Q: What does r2SCAN meta-GGA give for monoclinic Ba3Au8Ga3 (space group C2/m)?
A: The d_NN(Au–Ga) is 2.53 angstrom and the d_NN(Ba–Au) is 3.18 angstrom.

Task: estimate the RPBE result for the (100) facet of monoclinic Li3BaGe2 (space group C2/m) (remark: relaxed again to an a axis 7% longer than its try's).
Answer: DFT (RPBE) adsorption energy for C* 3.72 eV

Task: estimate the PET-OMat-S (machine-learned potential) result for hexagonal TaRuCo (space group P63/mmc) (remark: without LO-TO splitting).
Answer: maximum zone-center phonon frequency (no LO-TO splitting) 244 cm⁻¹

Task: estimate the DFT-LDA result for a neutral Mg vacancy (V(Mg)) (site 1 of 2) in rhombohedral Mg3Ga (space group R-3m) (32-atom supercell).
Answer: density of states within about 0.4 eV of the Fermi energy 0.358 states/eV per atom

Q: What does r2SCAN meta-GGA give for rhombohedral Sr3Pd8Bi (space group R3m)?
A: The bare conduction-electron plasma energy E_p is 2.43 eV, the minimum Drude plasma frequency over polarization directions is 1.94 eV, the energy of the lowest plasmon mode is 8.87 eV, the localized surface plasmon resonance quality factor −ε_1/ε_2 at 633 nm is 0.07, the absorptance averaged over the solar spectrum in the opaque limit is 45 % and the T_vis of a 10 nm film is 27 %.

Q: What does r2SCAN and r2SCAN+rVV10 give for triclinic MgAl2TeSe3 (space group P1) (remark: signs depend on the cell's orientation)?
A: The linear electrooptic coefficient r41 (electronic only) is -1.77 pm/V, the linear electrooptic coefficient r52 (electronic only) is -1.78 pm/V, the linear electrooptic coefficient r63 (electronic only) is -1.83 pm/V, the linear electrooptic coefficient r11 (electronic only) is -0.51 pm/V, the linear electrooptic coefficient r53 (electronic only) is -0.51 pm/V and the linear electrooptic coefficient r23 (electronic only) is -0.57 pm/V.

Q: What does r2SCAN meta-GGA give for monoclinic Ca3Al2N4 (space group C2/m)?
A: The r2SCAN gap without SOC is 1.81 eV.

Q: What does r2SCAN meta-GGA give for tetragonal La2Ag2O2SeS (space group P4mm) (remark: signs depend on the cell's orientation)?
A: The ionic contribution to the Pockels coefficient r33 is 0.69 pm/V, the ionic contribution to the Pockels coefficient r51 is 0.31 pm/V and the ionic contribution to the Pockels coefficient r13 is 0.05 pm/V.

Q: What does r2SCAN shifted to the HSE06 gap + spin-orbit coupling give for orthorhombic KTlSeO4 (space group Cmcm)?
A: The RI at 589 nm (along a) is 1.81, the RI at 589 nm (along b) is 1.86 and the n_c(589 nm) is 1.83.

Task: estimate the r2SCAN meta-GGA result for trigonal La4Ta4W5O27 (space group P-3c1).
Answer: volume per atom 13.5 A^3/atom

Task: estimate the r2SCAN meta-GGA result for hexagonal Ti2Pt2GaAl (space group P-6m2).
Answer: volume per atom 15.3 A^3/atom

Task: estimate the r2SCAN meta-GGA result for rhombohedral Hg4SrAs2 (space group R-3m) ([11-20] axis strained uniaxially by -1.6%).
Answer: cell length a 5.054 angstrom, c 24.56 angstrom, density ρ 9.675 g/cc, mean nearest-neighbour distance 2.926 angstrom, minimum first-shell distance around As 2.837 angstrom and longest As–X distance (X = first-shell neighbor) 3.616 angstrom

Q: What does PET-OMAD-S (machine-learned potential) give for monoclinic ordered AlP0.5As0.5 (space group C2/m)?
A: The lowest optical phonon frequency at Γ (imaginary shown as negative) is 49.04 cm⁻¹, the κ_l,avg (300 K) is 19.90 W m⁻¹ K⁻¹ and the lattice thermal conductivity (κ_xx + κ_yy + κ_zz)/3 at 300 K with one isotope per element is 19.90 W m⁻¹ K⁻¹.

Task: estimate the PET-OMat-S+D3(BJ) (machine-learned potential) result for monoclinic RbAgZnS2 (space group C2/c).
Answer: lowest optical phonon frequency at Γ (imaginary shown as negative) 37.04 cm⁻¹

Task: estimate the r2SCAN with HSE06 band edges result for Zn vacancy in Ag2ZnSiS4 (space group Pc) (in the growth that favours it most) (remark: further charges may be stable).
Answer: defect formation energy at mid-gap 0.30 eV

Task: estimate the r2SCAN+U result for cubic K2InPuO6 (space group Fm-3m).
Answer: η_Q(O) 0.00, modulus of the oxygen nuclear quadrupole coupling e²Qq/h 5.06 MHz and highest nuclear quadrupole resonance frequency of oxygen 1.52 MHz

Task: estimate the r2SCAN meta-GGA result for orthorhombic CrNiRhIr (space group Pmm2).
Answer: C44 172 GPa, C55 97.3 GPa and C66 168 GPa

Q: What does DFT (PBEsol) give for cubic Mg4RhAu6Ga6 (space group Im-3m)?
A: The K_0 is 111 GPa.

Task: estimate the r2SCAN + spin-orbit coupling result for rhombohedral Li4Sc3AlSe8 (space group R-3m).
Answer: spin-orbit split-off energy 0.42 eV, magnitude of the valence-band spin splitting 0.00 meV, valence-band linear Rashba/Dresselhaus spin-splitting coefficient 0.00 eV Å, magnitude of the conduction-band spin splitting 0.00 meV and spin-splitting parameter α of the conduction band 0.00 eV Å

Q: What does strained cells' levels (r2SCAN, without spin-orbit coupling) give for Ce3Pt3Sb4 (space group I-43d)?
A: The electron DP constant is 1.4 eV.

Task: estimate the HSE06 hybrid DFT result for the (11-20) facet of hexagonal Ti4AuGaC2 (space group P-6m2) (slab thickness = 6.1 Å).
Answer: density of states within about 0.2 eV of the Fermi energy 0.377 states/eV per atom

Task: estimate the HSE06 + spin-orbit coupling result for n-type conduction in monoclinic AgTiO(AsO4) (space group C2/c).
Answer: maximum PF/τ at 300 K with a Seebeck coefficient of at least 100 μV/K in magnitude 10 ×10¹⁰ W/(m K² s)

Q: What does r2SCAN meta-GGA give for orthorhombic NiRhSi (space group Pnma)?
A: The volume per atom is 11.9 A^3/atom.

Task: estimate the r2SCAN+rVV10 result for K3La2PuS6 (space group C2/m).
Answer: number of electrons in occupied 3p states per K atom 6.0, normalized first moment of the occupied K 3p projected density of states about the VBM -13.87 eV, number of electrons in occupied 5d states per La atom 1.7, number of electrons in occupied 4f states per La atom 0.2, normalized first moment of the occupied La 4f projected density of states about the VBM -2.04 eV and number of electrons in occupied 6d states per Pu atom 2.0